DFT results

When the hexagonal strontium(0001)/rhombohedral yttrium oxyfluoride (0001) interface is calculated with r²SCAN+rVV10, the shortest interatomic distance across the interface is 2.65 Å and the dipole potential step across the interface is 1.07 eV. When monoclinic W₂N₃Br₃ in Pm, monoclinic (using the W₂N₃I₃ cell parameters) is calculated with r²SCAN+rVV10, the average distance from each atom to its closest neighbor is 2.216 Å and the average distance from the Br site to its first coordination shell is 3.118 Å. When Sr4AuZn3 in Pmm2 is calculated with DFT (r2SCAN) (remark: metallic, and in good metals electrons carry most of the heat), the bulk-to-shear modulus ratio is 2.78, the vl is 2.95 km/s, the vt is 1.45 km/s, the average speed of sound is 1.63 km/s, the ΘD is 155 K and the minimum lattice thermal conductivity is 0.33 W/(m·K). We ran DFT (r2SCAN) on orthorhombic Y₄GeO₈ in Pnma, orthorhombic and found that its u_rms(Y) along a at 298 K is 0.075 Å, its r.m.s. amplitude of vibration of yttrium parallel to the b axis at 298 K is 0.064 Å, its root-mean-square displacement of yttrium along the c axis at 298 K is 0.065 Å, its u_rms(Ge) along a at 298 K is 0.071 Å, its r.m.s. amplitude of vibration of germanium parallel to the b axis at 298 K is 0.064 Å and its root-mean-square displacement of germanium along the c axis at 298 K is 0.060 Å. When Mn2Sn3O8 in C2/m is calculated with r²SCAN+U, the Mn 3d orbital occupancy per atom is 5.2, the occupied Mn 3d band center relative to the valence band maximum is -2.52 eV, the Sn 5s orbital occupancy per atom is 0.6, the occupied Sn 5s band center relative to the valence band maximum is -7.58 eV, the Sn 5p orbital occupancy per atom is 0.9 and the occupied Sn 5p band center relative to the valence band maximum is -5.05 eV. We ran G0W0 with spin-orbit coupling on Sr8As5Br in I-4 and found that its calculated bandgap energy is 2.2 eV. We ran DFT (r2SCAN) on the (100) surface of Tb5O4F7 in Aem2 and found that its γ_surf is 0.9 J/m^2. When a fluorine vacancy defect in trigonal SnB₂O₃F₂ in P31m, trigonal (growth conditions most conducive to defect formation) is calculated with r²SCAN+rVV10 with HSE06 band edges (remark: further charges may be stable), the formation energy in the +1 charge state with the Fermi level at the valence band maximum is -1.91 eV, the formation energy in the 0 charge state with the Fermi level at the valence band maximum is 2.35 eV and the formation energy in the -1 charge state with the Fermi level at the valence band maximum is 6.20 eV. When rhombohedral TaZr₃Mo₃Al in R3, rhombohedral is calculated with hybrid DFT (HSE06) (remark: doubtful: it includes the strain energy of another functional's geometry), the formation energy per atom is 0.0 eV atom⁻¹. When Sc3MgIn in Cmcm is calculated with DFT (r2SCAN), the net magnetization is 0.080 T and the P(EF) is -6 %. We ran DFT (r2SCAN) on Ca5Si3 in I4/mcm and found that its reflectivity for light of wavelength 450 nm is 50 %, its reflectivity for light of wavelength 550 nm is 49 %, its reflectivity for light of wavelength 633 nm is 42 % and its reflectivity for light of wavelength 650 nm is 41 %. We ran DFT (r2SCAN) on tetragonal CaCu₉Cd₂ in P4/mbm, tetragonal and found that its volume is 14 Å3/atom. When Heusler ScPd₂Al (spin polarisation off) is calculated with DFT (r2SCAN), the volume is 16 Å3/atom. When monoclinic Rb₅EuMo₄O₁₆ in P2/m, monoclinic is calculated with DFT (r2SCAN), the average Rb Bader charge is 0.89 e, the average Eu Bader charge is 2.19 e, the average Mo Bader charge is 2.69 e and the average O Bader charge is -1.09 e. We ran DFT (r2SCAN) on YMn3O5 in P3m1 and found that its ρ is 4.83 g/cm^3 and its cohesive energy (E_coh) is 5.61 eV atom⁻¹. We ran DFT (PBEsol) on orthorhombic RuSi in Pmmn, orthorhombic and found that its formation energy per atom is -0.5 eV atom⁻¹. When RuSi (phase not stated) is measured, the formation enthalpy is -67 kJ/mol (298 K). When a boron vacancy defect in hexagonal Al₃BC₃ in P6₃cm, hexagonal (growth environment in which the defect forms most readily, lattice site 4b (1/3, 2/3, 0.26)) is calculated with r²SCAN with HSE06 band edges (remark: further charges may be stable), the formation energy in the -3 charge state with the Fermi level at the valence band maximum is 9.02 eV. When tetragonal La₂Pt₄GeSi₃ in P4̄m2, tetragonal is calculated with DFT (r2SCAN), the unscreened free-electron (Drude) plasma energy is 4.54 eV, the minimum unscreened ħω_p over polarizations is 2.14 eV, the lowest plasmon energy is 15.87 eV, the Q_LSP (−ε′/ε″) at 633 nm is 0.24, the opaque-surface solar absorptance α_sol is 43 % and the visible light transmittance of a 10 nm film is 39 %. When the orthorhombic Rh₅Ge₂Si (100) surface in Pbam, orthorhombic (t_film = 8.1 Å) is calculated with DFT (r2SCAN), the average distance from each atom to its closest neighbor is 2.424 Å, the slab thickness between the outermost nuclei is 6.887 Å and the minimum distance between any two atoms is 2.379 Å. When In3AlAs2Sb2 in Pmm2 (+3% uniaxial strain along [010]) is calculated with GW (G₀W₀@r²SCAN), the calculated smallest valence-to-conduction band gap at the same k-point is 0.353 eV. We ran DFT (r2SCAN) on orthorhombic Co₄InAs₃ in Imm2, orthorhombic and found that its plasma energy ħω_p is 2.38 eV, its Fermi velocity vF (rms) is 2.97 ×10⁵ m/s, its ρλ is 27.4 ×10⁻¹⁶ Ω m², its plasma frequency along the direction where it is lowest is 1.67 eV, its maximum plasma frequency is 3.22 eV and its product of resistivity and electron mean free path along the most favourable axis is 13.9 ×10⁻¹⁶ Ω m². We ran DFT (r2SCAN) on cubic Ho₂Ru₂O₇ in Fd3̄m, cubic (remark: 4f levels left out; 4f moments left out) and found that its linear pressure coefficient of Eg is -3.7 meV/GPa, its calculated dE_g/d ln V is 0.80 eV, its calculated volume deformation potential of the minimum direct band gap is 0.80 eV, its relative change in magnetic moment per unit volumetric strain, (dM/M)/(dV/V) is 0.38 and its B is 215 GPa. We ran DFT (r2SCAN) on Li4(O2)3 in Cc (remark: has imaginary modes) and found that its largest imaginary phonon frequency is -54 cm-1. We ran HISS on the tetragonal TiRh₂Al (100) surface in I4/mmm, tetragonal (t_film = 4.1 Å) (remark: doubtful: it includes the strain energy of another functional's geometry) and found that its γ_surf is 2.5 J/m^2. We ran DFT (r2SCAN) on orthorhombic Ti₄CBi₂ in Pbam, orthorhombic and found that its Bi 6p orbital occupancy per atom is 3.7 and its band center ε_6p − EF of occupied Bi states is -3.45 eV. When orthorhombic Zr₂Ta₂SiGe in Imma, orthorhombic (-1% isotropic strain within the (001) plane) is calculated with DFT-LDA, the density of states within about 0.4 eV of the Fermi energy is 0.411 states/eV per atom. When trigonal Ca₅Ta₄O₁₅ in P3̄c1, trigonal is calculated with r²SCAN shifted to the HSE06 gap, the threshold energy for direct absorption of 1 per micrometer is 4.99 eV, the calculated onset–gap separation (E_onset − E_gap) is 0.06 eV, the threshold energy for direct absorption of 10 per micrometer is 5.67 eV, the direct contribution to the absorption coefficient at 589 nm is 0.00 per μm and the maximum theoretical PV efficiency for a 0.5-micrometer-thick absorber (direct absorption only) is 0.0 %. We ran r²SCAN+U on CaNi(AsO4)(OH) in P212121 (at 300 K) and found that its phononic part of the thermal conductivity is 3.7 W/(m·K), its isotopically pure κph is 3.7 W/(m·K), its lattice thermal conductivity of a polycrystal with 100 nm grains is 2.8 W/(m·K), its thermal diffusivity of the lattice is 1.4 mm²/s, its constant-volume heat capacity is 2.62 MJ/(m³ K) and its specific-heat-weighted anharmonic phonon linewidth in percent of frequency is 2.4. When a statistically disordered mixed crystal of Nb₁.₇₅Fe₀.₂₅O₅ in C2/c, monoclinic is calculated with DFT (r2SCAN), the mixing energy per atom (ΔE_mix) is 24.0 meV atom⁻¹, the interaction parameter Ω is 0.768 eV per shared site, the total spin moment per atom is 0.00 Bohr magnetons per atom, the ρ is 5.21 g/cm^3 and the volume expansion relative to Vegard's rule is 0.2 %. When CsAgInF6 in Imma is calculated with DFT (r2SCAN), the nearest-neighbour bond length d(Ag–F) is 2.05 Å, the nearest-neighbour bond length d(In–F) is 2.06 Å and the nearest-neighbour bond length d(Cs–F) is 3.21 Å. We ran r²SCAN+rVV10 on tetragonal Y₂ZnBi₄ in P4̄m2, tetragonal and found that its yttrium electric field gradient (Vzz) is -0.92 ×10²¹ V/m², its η of the EFG at Y is 0.52, its zinc electric field gradient (Vzz) is 1.70 ×10²¹ V/m², its η of the EFG at Zn is 0.00, its magnitude of the Zn quadrupole coupling constant is 5.03 MHz and its maximum zinc nuclear quadrupole resonance (NQR) frequency is 1.51 MHz. When monoclinic Mo₁₅N₁₆ in Cm, monoclinic is calculated with DFT (r2SCAN), the elastic shear modulus is 191 GPa and the modulus of elasticity in tension is 478 GPa.